Simulation summary

Formula  Symmetry  Functional  Vibrational entropy (50 K) [J/(mol K)]  Vibrational entropy (100 K) [J/(mol K)]  Vibrational entropy (200 K) [J/(mol K)]  Vibrational entropy (298 K) [J/(mol K)]  Vibrational entropy (600 K) [J/(mol K)]  Vibrational entropy (1000 K) [J/(mol K)]
GePS  Pnna, orthorhombic  r2SCAN+rVV10  9.0  25.5  57.0  81.3  129.6  167.1